Calculated properties

compound & symmetry & theory & formation enthalpy [eV atom⁻¹] \\
\hline
intermetallic Zr₂Pt₂Zn & #127 & r2SCAN & -0.92 \\
intermetallic RhZnAl₃ & #14 & r2SCAN & -0.50 \\
Sr₂ZnSbO₆ & #14 & r2SCAN & -2.17 \\
intermetallic Hf₂Ni & #140 & PBEsol & -0.35 \\